Within r²SCAN+rVV10, Cd₅MgSe₄Te₂ [P3m1] is found to have a unit cell volume of 360.0 Å³, a number of formula units Z of 1 and a volume per atom of 30.00 Å³.
GeTiO₃ [P4mm] was studied in PBEsol, where its cell volume V equals 61.76 Å³ and its number of atoms in the cell equals 5.